Simulation summary

Calculations on LiHfPtGa in F-43m, No. 216 with DFT (PBEsol) yield a unit cell volume of 244.0 Å³, a number of atoms in the cell of 16 and a volume per atom of 15.25 Å³.
Calculations on hcp titanium with PET-MAD-S 1.6 (machine-learned potential) yield a unit cell volume (2 atoms) of 34.89 Å³ and a volume per atom of 17.45 Å³.
With DFT (PBE), we obtain for titanium orthosilicate in F-43m, No. 216 a unit cell volume (24 atoms) of 500.0 Å³.
With HSE06 hybrid DFT, we obtain for lanthanum strontium aluminate in I4mm, No. 107 a unit cell volume of 176.3 Å³ and a number of atoms in the cell of 14.
With DFT (PBEsol), we obtain for V3CAs in Cmcm a unit cell volume (Z = 4) of 234.6 Å³.
With r²SCAN+rVV10, we obtain for K2Np2VS6 in C2/m, No. 12 a unit cell volume of 575.7 Å³, a number of formula units Z of 2 and a volume per atom of 26.17 Å³.
Calculations on Hf2Ga in P63/mmc with r2SCAN meta-GGA yield a unit cell volume of 115.2 Å³, a number of atoms in the cell of 6 and a volume per atom of 19.20 Å³.
With DFT (PBEsol), we obtain for Mo2PtB2 in Immm, No. 71 a unit cell volume (10 atoms) of 113.0 Å³.
Calculations on LaY in R-3m, No. 166 with r2SCAN meta-GGA yield a unit cell volume (hexagonal axes, Z = 3) of 209.0 Å³.
With TM, we obtain for Ru2Mn in P-3m1, No. 164 (remark: not the ground state) a unit cell volume of 39.92 Å³ and a number of atoms in the cell of 3.
Calculations on CdZnSSe in Pmm2 with Stillinger-Weber (force field) yield a unit cell volume of 95.00 Å³ and a number of atoms in the cell of 4.
Calculations on indium mononitride with DFT-LDA yield a unit cell volume (Z = 2) of 59.93 Å³.
With r²SCAN+rVV10, we obtain for tin(IV) oxide in P-3m1, No. 164 a unit cell volume of 39.51 Å³ and a number of atoms in the cell of 3.
With r²SCAN+U+rVV10, we obtain for Cr2XeF10 in P-1, No. 2 a unit cell volume (Z = 4) of 754.0 Å³.
With r2SCAN meta-GGA, we obtain for MgRu2P in Cmcm a unit cell volume (Z = 4) of 228.6 Å³ and a volume per atom of 14.29 Å³.
Calculations on Cu3TaO4 in I-4 with r2SCAN meta-GGA yield a unit cell volume of 832.6 Å³, a number of atoms in the cell of 64 and a volume per atom of 13.01 Å³.
Calculations on Zn3GaN3 in R3m, No. 160 with r2SCAN meta-GGA yield a unit cell volume (hexagonal axes, 21 atoms) of 243.4 Å³.
With HSEsol, we obtain for Ta2Co in I4/mcm, No. 140 a unit cell volume (Z = 4) of 178.9 Å³.
With DFT (PBEsol), we obtain for PtCu2 in I4/mmm, No. 139 a unit cell volume (6 atoms) of 75.58 Å³ and a volume per atom of 12.60 Å³.
With r2SCAN meta-GGA, we obtain for Ru4GeSi3 in P4/mmm a unit cell volume of 101.5 Å³ and a number of formula units Z of 1.
Calculations on ScBiO4 in I-4, No. 82 with DFT (PBEsol) yield a unit cell volume (12 atoms) of 320.1 Å³.
Calculations on CuInPI in I212121, No. 24 with revPBE yield a unit cell volume of 476.1 Å³, a number of atoms in the cell of 16 and a volume per atom of 29.76 Å³.
With DFT (PBEsol), we obtain for V2CN in P-3m1, No. 164 a unit cell volume of 69.95 Å³ and a number of atoms in the cell of 8.
With r²SCAN+rVV10, we obtain for barium perrhenate in P-3m1, No. 164 a unit cell volume (Z = 1) of 193.9 Å³ and a volume per atom of 17.63 Å³.